DFT results

- Ba2GeO4 [I4/mmm]: HSE06 volume of the unit cell (14 atoms) 206.6 Å³
- Cs₂Ge₂Cl₃I₃ [P4̄m2]: PBE cell volume V 376.8 Å³, number of atoms in the cell 10, volume per atom 37.68 Å³
- Ca₂PdCu [Fm3̄m]: r2SCAN cell volume (Z = 4) 349.1 Å³
- Zr₈N₉ [P3̄m1]: r2SCAN unit cell volume (17 atoms) 207.7 Å³
- Au₂InZn₃ [P4̄m2]: MACE-MPA-0 (machine-learned potential) cell volume 123.0 Å³, number of atoms in the cell 6
- Al₅Si [Cmmm]: r2SCAN volume of the unit cell 186.3 Å³, number of atoms in the cell 12
- SrMg₅P₄ [P3̄m1]: HSE06 unit cell volume (10 atoms) 212.1 Å³
- Ni₃Fe₂Te₂O₁₂ [C2]: r2SCAN cell volume V (Z = 2) 387.2 Å³
- ZrVGe [P4/nmm]: HSE06 unit-cell volume (Z = 2) 99.94 Å³, volume per atom 16.66 Å³
- Be₂Zn₃S₅ [R3m]: SevenNet-0 (machine-learned potential) conventional cell volume (hexagonal axes, 30 atoms) 537.6 Å³
- Ta₄AuSiC₂ [P6̄m2]: r2SCAN volume of the unit cell (8 atoms) 114.2 Å³, volume per atom 14.27 Å³
- Sc5As4S [I4/m]: PET-OMat-S (machine-learned potential) unit cell volume (20 atoms) 402.4 Å³
- CsTlTiF₆ [P3m1]: PET-OMat-S (machine-learned potential) cell volume 180.1 Å³, number of atoms in the cell 9, volume per atom 20.01 Å³
- HgTe [P3₂21]: PBE unit cell volume (Z = 3) 202.8 Å³
- BeCd₂ZnS₄ [R3m]: PET-OMAD-S+D3(BJ) (machine-learned potential) unit cell volume (hexagonal axes) 478.7 Å³, number of formula units Z 3
- Li₃CuCl₄ [R3m]: r2SCAN volume of the conventional unit cell (hexagonal axes) 480.7 Å³, number of formula units Z 3, volume per atom 20.03 Å³
- Sc₅SiTe₄ [I4/m]: r2SCAN unit-cell volume 493.4 Å³, number of formula units Z 2, volume per atom 24.67 Å³
- ZrGe₂ [P2₁/m]: r2SCAN+SOC unit-cell volume (6 atoms) 109.5 Å³
- VCd₁₆Sn₁₅As₂₄P₈ [P1]: r2SCAN+rVV10 volume of the conventional unit cell 1729 Å³, number of formula units Z 1, volume per atom 27.01 Å³
- Ti₄ZnN₂ [Cmcm]: r2SCAN unit cell volume 343.3 Å³, number of formula units Z 4
- NaLiCl2 [R-3m]: PET-OMAD-S (machine-learned potential) unit cell volume (hexagonal axes) 228.7 Å³, number of atoms in the cell 12
- LaVO₄ [I4₁/a]: r2SCAN cell volume (Z = 4) 323.0 Å³, volume per atom 13.46 Å³
- MgTaIrZn [F-43m]: rVV10 unit-cell volume 257.3 Å³, number of atoms in the cell 16
- YCuS₂ [P2₁2₁2₁]: r2SCAN volume of the unit cell (16 atoms) 320.2 Å³
- La₅GeBi₂ [Pbam]: r2SCAN+rVV10 unit cell volume (Z = 2) 528.8 Å³
- TiSnO₄ [I4̄m2]: LDA cell volume 148.9 Å³, number of atoms in the cell 12
- Co2Ni3Cu2 [I4mm]: PET-OMat-S (machine-learned potential) volume of the unit cell 155.0 Å³, number of formula units Z 2, volume per atom 11.07 Å³
- PdAu3Al [C2/m]: r2SCAN unit-cell volume (20 atoms) 327.7 Å³, volume per atom 16.39 Å³
- InGa₂Al₃N₆ [P3m1]: PET-OMat-S (machine-learned potential) volume of the conventional unit cell (Z = 1) 142.2 Å³
- CrTiP2N6 [C2/c]: r2SCAN cell volume V (Z = 4) 383.6 Å³
- Pt₅GaAs [P4/mmm]: r2SCAN unit cell volume 110.2 Å³, number of atoms in the cell 7
- HfZrTi₂Ni₂Ru₂ [P4̄m2]: HSE06 volume of the unit cell 122.3 Å³, number of atoms in the cell 8